Simulation summary

* C40-type VSi2(11−21)/Ag(111) interface: r2SCAN+rVV10 work of interfacial separation per unit area 2.13 J/m^2, work of adhesion Wad (at most 2γ_metal) 2.13 J/m^2, angle of contact 44 °, interface spacing 2.13 Å
* Y5As4Se (space group Immm): r²SCAN centroid of the occupied Se 4p PDOS (EF = 0) -4.72 eV
* Ga4NP2As (space group P3m1), P3m1 order with 10% unlike pairs: GFN1-xTB (tight binding) energy relative to the P3m1 ordering with 20% unlike pairs 2.562 meV atom⁻¹
* amorphous 57.7PbO-19.4Bi2O3-22.9SiO2 (mol%): r2SCAN+rVV10 (remark: a learned potential made the glass; the cells have voids) mass density (ρ) 7.26 g cm⁻³
* CsHgGa2I8 (space group #147): r2SCAN+rVV10 shifted to the HSE06 gap calculated absorption threshold measured from the band-gap energy 0.19 eV, direct absorption edge (α = 10 μm⁻¹) 0.73 eV, direct-transition absorption coefficient α(589 nm) 2.6 per μm
* HfTiFe2Co2Al2 (space group #115): r²SCAN calculated E_gap 0.41 eV
* YInS3 (space group #62): r2SCAN+D3(BJ)-ATM lowest q = 0 optical phonon frequency ν_opt (minus sign if imaginary) -44.56 cm^-1, average electronic part of the relative permittivity 7.256, static refractive index n(0) averaged over directions 2.694
* HfTi2N3(103) (space group #71): RPBE Ead of H using RPBE -0.17 eV
* PtAl3 (space group #11): r²SCAN interband ε2 at 3 eV 17, interband ε2 at 5 eV 7.1
* Mo3N2 (space group #167): r²SCAN avg. Bader charge (Mo) 1.01 e, avg. Bader charge (N) -1.51 e
* BeAs2 (space group C2/c), at 4 GPa: r²SCAN calculated minimum direct band gap 0.628 eV
* NaPd3O4 (space group #223): r²SCAN bare conduction-electron plasma energy Ep 2.90 eV, opaque-surface solar absorptance α_sol 58 %, visible transmittance T_vis at a film thickness of 10 nm 37 %, mean ε2 over 800–2500 nm (interband only, no Drude term) 13
* Y2CuB4O10 (space group P21/c): r²SCAN effective mass of electrons 18.00 mₑ
* La3Pd4Zn7 (space group C2/m): r²SCAN formation enthalpy -0.61 eV/atom
* Ag2MgSnS4 (space group #82), CB electrons: r2SCAN+SOC Seebeck coefficient S at T = 600 K and doping concentration 1e+18 cm⁻³ -388 uV/K, Seebeck coefficient S at T = 600 K and doping concentration 1e+19 cm⁻³ -200 uV/K, Seebeck coefficient S at T = 600 K and doping concentration 1e+20 cm⁻³ -68 uV/K
* Ni2PtSi (space group #140): r²SCAN real part of the dielectric constant at a wavelength of 633 nm -2.3, optical dielectric constant (imaginary part, 633 nm) 31
* LaV2O6(IO3) (space group Pbcm), F on O's site, site 4d at 0.48 1.0 0.25, in equilibrium with the phases into which the crystal would decompose: r2SCAN with HSE06 band edges formation energy (EF = Eg/2) 0.84 eV
* 2H-CuAlO2, O-site C, in the growth environment that most promotes this defect: r2SCAN with HSE06 band edges defect formation energy of the +1 charge state for EF at the valence band edge 7.16 eV, defect formation energy of the 0 charge state for EF at the valence band edge 7.11 eV, defect formation energy of the -1 charge state for EF at the valence band edge 8.99 eV, defect formation energy of the -2 charge state for EF at the valence band edge 11.63 eV
* Yb2MnS4 (space group Fd-3m): r²SCAN interband ε2 at 3 eV 1.0, interband ε2 at 5 eV 5.2
* CrB on AlGaSb2(001): r²SCAN interfacial energy 1.81 J/m^2
* cubic KY3F10: r²SCAN frequency of the highest phonon mode 556 cm^-1, highest Γ-point LO phonon wavenumber 556 cm^-1, average phonon wavenumber 252 cm^-1, first-moment Debye temperature 484 K, width of the largest phonon bandgap 60 cm^-1, ZPVE 46.9 meV atom⁻¹
* Mg6ZnIn (space group #123): r²SCAN wavelength of the reflectance dip 520 nm, reflectance R(λ_dip) 82 %
* Er2CoAl3 (space group #194): r²SCAN stiffness coefficient c11 185 GPa, stiffness coefficient c12 52.7 GPa, stiffness coefficient c13 43.9 GPa, stiffness coefficient c33 179 GPa, stiffness coefficient c44 63.8 GPa
* Cs2TlIn3I6 (space group C2/m): r2SCAN+rVV10 EFG tensor eigenvalue Vzz for Cs -3.33 ×10²¹ V/m², quadrupole asymmetry parameter for cesium 0.97, magnitude of e²qQ/h at the Cs site 0.276 MHz, position of the highest-frequency peak in the cesium NQR spectrum 0.053 MHz, EFG tensor eigenvalue Vzz for Tl -10.7 ×10²¹ V/m², quadrupole asymmetry parameter for thallium 0.26